Computed values

Q: What does DFT-r2SCAN give for Ba2 In1 Rh3 (space group #8)?
A: The total spin moment is 0.00 μB/formula unit.

Task: estimate the OFR2 result for α-Mn2O3 (space group #206).
Answer: total spin moment 8.0 μB/formula unit

Q: What does HSE03 give for F2 Ge1 N2 V1 (space group #6) (remark: another spin order may be lower)?
A: The total spin moment is 1.00 μB/formula unit.

Q: What does DFT-PBEsol give for TiH (space group Fm-3m)?
A: The total spin moment is 0.00 μB/formula unit.